Oxygen substituting for phosphorus (O<sub>P</sub>) in α-ZnP<sub>2</sub> (P4<sub>3</sub>2<sub>1</sub>2) (site 8b at 0.01 0.02 0.37) was studied in r2SCAN with HSE06 band edges, where its ZPL of the conduction-band-to-defect transition (initial charge state +1) equals 1.16 eV and its classical barrier for electron capture by multiphonon emission at a center of charge +1 equals 0.03 eV.